| Compound | Symmetry | Method | Result |
|---|---|---|---|
| ThSi2-type yttrium disilicide | - | r2SCAN+SOC | volume of the unit cell (12 atoms) 230.2 Å³ |
| titanium monosilicide (TiSi) | #65 | PET-OMat-S (machine-learned potential) | volume of the unit cell (4 atoms) 58.48 Å³ |
| Ni<sub>2</sub>TmP<sub>2</sub> | #62 | r2SCAN | volume of the unit cell (20 atoms) 295.4 Å³ |
| Ca<sub>3</sub>BaO<sub>4</sub> | #65 | PBEsol | volume of the unit cell (16 atoms) 245.7 Å³; volume per atom 15.35 Å³ |
| C<sub>5</sub>H<sub>9</sub>NSe<sub>3</sub>S | #1 | r2SCAN+D3(BJ) | volume of the unit cell (19 atoms) 245.8 Å³ |
| HgCs | #2 | HISS+SOC | volume of the unit cell 399.2 Å³; number of formula units Z 4 |
| AlB2-type niobium diboride | #191 | PBE | volume of the unit cell 27.86 Å³; number of formula units Z 1 |
| Ti<sub>2</sub>NbZrSi<sub>4</sub> | #47 | PBEsol | volume of the unit cell (8 atoms) 122.7 Å³; volume per atom 15.34 Å³ |
| RuMoSr<sub>2</sub>Ba<sub>2</sub>O<sub>8</sub> | #38 | PBEsol | volume of the unit cell 409.9 Å³; number of formula units Z 2 |
| BiSr<sub>2</sub>Li<sub>4</sub>SbI<sub>2</sub> | #160 | HSE06+D3 | volume of the unit cell (hexagonal axes) 836.7 Å³; number of atoms in the cell 30; volume per atom 27.89 Å³ |
| alpha′-InAg<sub>3</sub> | #221 | vdW-DF-C09 | volume of the unit cell 71.21 Å³; number of atoms in the cell 4 |
| Hg<sub>2</sub>MgSSe<sub>2</sub> | #36 | HSE06 | volume of the unit cell 650.1 Å³; number of formula units Z 4 |
| PtNbGe | #186 | HSE06 | volume of the unit cell 96.03 Å³; number of formula units Z 2; volume per atom 16.01 Å³ |
| AlZr<sub>2</sub>Si | #38 | r2SCAN | volume of the unit cell 150.2 Å³; number of formula units Z 2 |
| MnAsS<sub>3</sub> | #12 | r2SCAN+rVV10 | volume of the unit cell (Z = 4) 428.4 Å³ |
| SiPdGe | P-62m | MACE-MPA-0 (machine-learned potential) | volume of the unit cell (9 atoms) 155.4 Å³ |